Computed values

r2SCAN+rVV10 gives Ba2RuCuN in P4/mmm, tetragonal a resistivity–mean free path product along the worst axis of 42.0 ×10⁻¹⁶ Ω m².